DFT results

Zn2PaNpO8 [C2/m, no. 12]
functional: r2SCAN meta-GGA
energy above hull: 62 meV/atom
cohesive energy: 5.63 eV/atom
density: 7.80 g/cm³
formation energy with spin-orbit coupling: -2.632 eV/atom

HgSe (mercuric selenide) [C2, no. 5]
functional: r2SCAN meta-GGA
computed band gap: 1.11 eV
observed: HgSe (F-43m): band gap 0.0 eV (zero-gap material)

C6H18Si2Te [C2/c, no. 15]
functional: r2SCAN+rVV10
formation energy: -0.24 eV/atom

Na2AcLuS4 [P2/m, no. 10]
functional: r2SCAN+SOC
formation energy: -2.08 eV/atom

Cd2AuAg [Fm-3m, no. 225]
functional: HSEsol
computed band gap: 0.00 eV

La2MgNiO6 [R-3, no. 148], antisite lanthanum on the magnesium sublattice (LaMg), optimal growth conditions for forming the defect
functional: r2SCAN with HSE06 band edges
remark: further charges may be stable
formation energy with Fermi level at valence band top (charge +1): 1.47 eV

CsSrH2F [P4/mmm, no. 123]
functional: DFT-LDA
mean electronic relative permittivity: 3.044
long-wavelength refractive index (mean over directions): 1.745
birefringence (extraordinary less ordinary index): -0.022

Ba2TmNbO6 [Fm-3m], F on O's site
functional: r2SCAN with HSE06 band edges
remark: further charges may be stable; 4f levels left out
transition level above valence band (+1/0): 3.95 eV

Na2B2ZrO6 [R-3m]
functional: MACE-MPA-0 (machine-learned potential)
formation energy: -2.69 eV/atom

Ti2IrPt [Cmmm, no. 65]
functional: r2SCAN meta-GGA
resistivity times mean free path along worst axis: 10.5 ×10⁻¹⁶ Ω m²

HfSn2SSe5 [P3m1, no. 156]
functional: vdW-DF
hole mass (harmonic mean over directions): 0.557 m_e

LiLaPd2 [Pmmn, no. 59], neutral palladium vacancy (VPd), Pd-rich chemical potentials
functional: r2SCAN meta-GGA
formation energy: 1.27 eV

Li2MgHgF6 [R3], +2% uniaxial strain along [0001]
functional: r2SCAN meta-GGA
lowest optical phonon at the zone centre (negative if imaginary): 100.2 cm⁻¹
mean electronic relative permittivity: 2.381
long-wavelength refractive index (mean over directions): 1.543
birefringence (extraordinary less ordinary index): -0.013

CaHfN2 [R-3m, no. 166], partner: Mg(0001), face: (0 0 1)
functional: a learned potential, on a structure that it relaxed and DFT didn't
work of adhesion to Mg(0001) by a learned potential, on a structure that it relaxed and DFT didn't: 0.66 J/m²

B2NP [P-4m2, no. 115], under 4 GPa pressure
functional: DFT (PBEsol)
lowest optical phonon at the zone centre (negative if imaginary): 255.9 cm⁻¹
mean lattice thermal conductivity at 300 K: 114.4 W/(m K)
lattice thermal conductivity across the c axis at 300 K: 124.5 W/(m K)
lattice thermal conductivity along the c axis at 300 K: 94.22 W/(m K)
mean lattice thermal conductivity at 300 K with a single isotope of each element: 121.7 W/(m K)

RbBr(100) grown on InOF(011)
functional: r2SCAN+rVV10 with HSE06 band edges
valence offset (film less substrate): 0.171 eV
conduction offset (film less substrate): 2.39 eV